Calculated properties

When triclinic C18H13ClN2O [No. 2] is calculated with r2SCAN+rVV10, the n(C 2p) per atom summed over filled states is 2.7, the DOS-weighted average of E − E_VBM over occupied C 2p states is -5.40 eV, the n(H 1s) per atom summed over filled states is 0.6, the DOS-weighted average of E − E_VBM over occupied H 1s states is -6.55 eV, the n(O 2p) per atom summed over filled states is 3.8 and the DOS-weighted average of E − E_VBM over occupied O 2p states is -6.15 eV.